Simulation summary

Crystal & Space group & Method & Computed band gap [eV] \\
\hline
SnHgCs$_{2}$S$_{4}$ & P2$_{1}$/c, No. 14 & HSE06 & 3.07 \\